## Ta-Pt-Al compound Ta6PtAl (Pm-3, #200)
r²SCAN results
mean Bader basin volume (Ta): 17.0 Å³
mean Bader basin volume (Pt): 22.9 Å³
mean Bader basin volume (Al): 13.0 Å³

## LiTl2BSe4 (I-4, #82)
r2SCAN+rVV10 results
mean Bader basin volume (Li): 4.1 Å³
mean Bader basin volume (Tl): 26.7 Å³
mean Bader basin volume (B): 6.5 Å³
mean Bader basin volume (Se): 31.6 Å³

## Bi2ZnPtO6 (bismuth zinc platinum oxide) (P21/c, #14)
r²SCAN results
mean Bader basin volume (Bi): 17.4 Å³
mean Bader basin volume (Zn): 9.0 Å³
mean Bader basin volume (Pt): 12.4 Å³
mean Bader basin volume (O): 11.8 Å³

## Ti-V-Mo-Zn compound TiVMoZn (P4mm, #99)
r²SCAN results
mean Bader basin volume (Ti): 10.8 Å³
mean Bader basin volume (V): 11.8 Å³
mean Bader basin volume (Mo): 19.5 Å³
mean Bader basin volume (Zn): 17.2 Å³

## Y4PtSeS2 (P2/m)
r²SCAN results
mean Bader basin volume (Y): 15.4 Å³
mean Bader basin volume (Pt): 34.2 Å³
mean Bader basin volume (Se): 30.9 Å³
mean Bader basin volume (S): 28.2 Å³

## β-vanadia
r2SCAN+rVV10 results
mean Bader basin volume (V): 6.6 Å³
mean Bader basin volume (O): 13.0 Å³

## V-Mo-Rh compound VMoRh3 (C2/c, #15)
r²SCAN results
mean Bader basin volume (V): 9.6 Å³
mean Bader basin volume (Mo): 13.5 Å³
mean Bader basin volume (Rh): 15.6 Å³

## Mn-Au-In compound MnAu3In (P21/m, #11)
r²SCAN results
mean Bader basin volume (Mn): 11.8 Å³
mean Bader basin volume (Au): 20.6 Å³
mean Bader basin volume (In): 15.8 Å³

## Sr2RhAg3Sn4 (P-4m2)
r²SCAN results
mean Bader basin volume (Sr): 20.5 Å³
mean Bader basin volume (Rh): 24.7 Å³
mean Bader basin volume (Ag): 24.4 Å³
mean Bader basin volume (Sn): 27.1 Å³

## Ag3(O2)F2 (C2/m)
r²SCAN results
mean Bader basin volume (Ag): 16.6 Å³
mean Bader basin volume (O): 10.8 Å³
mean Bader basin volume (F): 11.7 Å³

## CrFeRuSi (chromium iron ruthenium silicide) (F-43m, #216)
r²SCAN results
mean Bader basin volume (Cr): 9.0 Å³
mean Bader basin volume (Fe): 11.2 Å³
mean Bader basin volume (Ru): 15.9 Å³
mean Bader basin volume (Si): 11.2 Å³

## Sc8C3Se2 (C2/m, #12)
r²SCAN results
mean Bader basin volume (Sc): 14.7 Å³
mean Bader basin volume (C): 20.8 Å³
mean Bader basin volume (Se): 29.8 Å³

## Rb3Ce2AcTe6 (rubidium cerium actinium telluride) (C2/m, #12)
r2SCAN+rVV10 results
mean Bader basin volume (Rb): 30.3 Å³
mean Bader basin volume (Ce): 23.3 Å³
mean Bader basin volume (Ac): 27.6 Å³
mean Bader basin volume (Te): 54.1 Å³

## Ni-Pt compound Ni7Pt5 (P1, #1)
r²SCAN results
mean Bader basin volume (Ni): 10.5 Å³

## WCrB2 (tungsten chromium boride) (I41md, #109)
r²SCAN results
mean Bader basin volume (W): 12.9 Å³
mean Bader basin volume (Cr): 8.8 Å³
mean Bader basin volume (B): 8.0 Å³

## Sc-Pd-Pt compound Sc2PdPt (Fm-3m, #225)
r²SCAN results
mean Bader basin volume (Sc): 10.4 Å³
mean Bader basin volume (Pd): 22.8 Å³
mean Bader basin volume (Pt): 27.3 Å³

## skippenite (Bi2TeSe2) (R-3m, #166)
r2SCAN+rVV10 results
mean Bader basin volume (Bi): 25.3 Å³
mean Bader basin volume (Te): 36.6 Å³
mean Bader basin volume (Se): 33.7 Å³

## NaBa3Nd3Si6O20 (Ama2, #40)
r²SCAN results
mean Bader basin volume (Na): 9.8 Å³
mean Bader basin volume (Ba): 25.0 Å³
mean Bader basin volume (Nd): 16.5 Å³
mean Bader basin volume (Si): 2.8 Å³
mean Bader basin volume (O): 17.1 Å³

## Y-V-Fe-Co compound YV2Fe5Co5 (Imm2, #44)
r²SCAN results
mean Bader basin volume (Y): 14.2 Å³
mean Bader basin volume (V): 11.1 Å³
mean Bader basin volume (Fe): 12.8 Å³
mean Bader basin volume (Co): 13.6 Å³

## Ba2SiSe2S2 (P21/m, #11)
r2SCAN+rVV10 results
mean Bader basin volume (Ba): 27.3 Å³
mean Bader basin volume (Si): 6.5 Å³
mean Bader basin volume (Se): 34.1 Å³
mean Bader basin volume (S): 33.5 Å³

## SrCl6F2 (P-1, #2)
r2SCAN+rVV10 results
mean Bader basin volume (Sr): 18.3 Å³
mean Bader basin volume (Cl): 28.1 Å³
mean Bader basin volume (F): 15.0 Å³

## MgRu3B4 (magnesium ruthenium boride) (Cmcm, #63)
r²SCAN results
mean Bader basin volume (Mg): 5.2 Å³
mean Bader basin volume (Ru): 15.2 Å³
mean Bader basin volume (B): 7.9 Å³

## TbYV2O8 (terbium yttrium vanadium oxide) (I-4m2, #119)
r²SCAN results
mean Bader basin volume (Tb): 13.3 Å³
mean Bader basin volume (Y): 12.0 Å³
mean Bader basin volume (V): 7.4 Å³
mean Bader basin volume (O): 15.0 Å³

## Mg8Rh2Zn (C2/m)
r²SCAN results
mean Bader basin volume (Mg): 7.5 Å³
mean Bader basin volume (Rh): 49.4 Å³
mean Bader basin volume (Zn): 41.7 Å³